Simulation summary

Ca<sub>2</sub>HfPtO<sub>6</sub> (C2/m, #12)
functional: DFT (PBEsol)
unit cell volume: 235.8 Å³
number of formula units Z: 2

Ca<sub>2</sub>La<sub>2</sub>CuAgP<sub>4</sub> (Cm, #8)
functional: HSE12
volume of the conventional unit cell (Z = 2): 490.7 Å³
volume per atom: 24.53 Å³

SrZn<sub>2</sub>Ga<sub>2</sub> (I4/mmm, #139)
functional: DFT (r2SCAN)
cell volume V (Z = 2): 201.2 Å³

Pd<sub>2</sub>VO<sub>6</sub> (P4<sub>2</sub>/mnm, #136)
functional: DFT (r2SCAN)
unit cell volume (18 atoms): 186.1 Å³

Ba<sub>4</sub>HgSn<sub>11</sub>O<sub>16</sub> (Pm, #6)
functional: r2SCANh
volume of the conventional unit cell: 633.0 Å³
number of formula units Z: 1
volume per atom: 19.78 Å³

TaC (tantalum carbide) (F-43m, #216)
functional: DFT (r2SCAN)
cell volume V: 111.4 Å³
number of atoms in the cell: 8

Pt₂TeSSe₂ (C2/m)
functional: rVV10
volume of the conventional unit cell: 552.6 Å³
number of formula units Z: 4

HfVTiN3 (P3m1)
functional: DFT (PBE)
volume of the conventional unit cell (Z = 1): 60.87 Å³

BaTl<sub>2</sub>Te<sub>4</sub> (Cccm, #66)
functional: PET-OMat-S (machine-learned potential)
unit cell volume: 1125 Å³
number of atoms in the cell: 28
volume per atom: 40.19 Å³

SnPtSe<sub>4</sub> (C2/m, #12)
functional: r2SCAN+rVV10
unit cell volume: 291.6 Å³
number of atoms in the cell: 12

CuIn<sub>3</sub>P<sub>2</sub>S<sub>2</sub> (P-4m2, #115)
functional: hybrid DFT (HSE06)
volume of the unit cell: 188.7 Å³
number of formula units Z: 1

HgSiSe (Pmn2<sub>1</sub>, #31)
functional: HSE03
remark: doubtful: it relaxed to a cell whose proportions differ from the given one's by over 8%
conventional cell volume (Z = 2): 157.6 Å³